According to DFT-PBEsol, TaNb3Mn2 (Fmm2) has a ΔH_mix relative to Nb2Mn (I4/mcm) and Ta2Mn (I4/mcm) of 0.087 meV/atom, a VRH Poisson's ratio of 0.416, a polycrystalline longitudinal elastic wave velocity v_l of 4.912 km/s, a polycrystalline transverse sound velocity of 1.861 km/s and a Debye temperature from elastic wave velocities of 252.0 K.